1. CoPo$_{2}$ [P$\bar{3}$m1]: r2SCAN+rVV10 total spin moment per formula unit 0.00 μB
2. RbNa2CrO4 [I-42m]: r2SCAN+U total spin moment per formula unit 0.00 μB